* PtAs2 [C2/c, No. 15]: HSE volume of the unit cell (Z = 4) 239.6 Å³
* In3Se [R-3m, No. 166]: r²SCAN volume of the conventional unit cell (hexagonal axes, Z = 3) 321.2 Å³
* Bi6Nd14O15 [Amm2, No. 38]: r2SCAN+rVV10 unit-cell volume 1529 Å³, number of atoms in the cell 70
* wurtzite AlN [P6_3mc, No. 186]: AM05 volume of the unit cell 41.83 Å³, number of atoms in the cell 4, volume per atom 10.46 Å³
* ZrSe2 [P-3m1, No. 164]: HSE06+D3 volume of the conventional unit cell 71.25 Å³, number of atoms in the cell 3
* ordered Cd0.75Zn0.25 [Pm-3m, No. 221]: PW91 cell volume V 84.49 Å³, number of atoms in the cell 4
* C24H26N4O4 [P-1, No. 2]: r2SCAN+rVV10 cell volume V 513.3 Å³, number of formula units Z 1
* GaAgTl2F6 [R-3, No. 148]: r2SCAN+rVV10 cell volume V (hexagonal axes) 464.7 Å³, number of formula units Z 3, volume per atom 15.49 Å³
* Al6TaTi [C2/m, No. 12]: PET-OMAD-S (machine-learned potential) unit cell volume (16 atoms) 249.1 Å³
* TiMn3Co2O8 [C2/m, No. 12]: r²SCAN unit-cell volume (28 atoms) 302.4 Å³, volume per atom 10.80 Å³
* MoTiC [P3m1, No. 156]: GGA-PBE cell volume 37.92 Å³, number of formula units Z 1, volume per atom 12.64 Å³
* Bi2O2Se [I4/mmm, No. 139]: GGA-PBE cell volume V (Z = 2) 194.6 Å³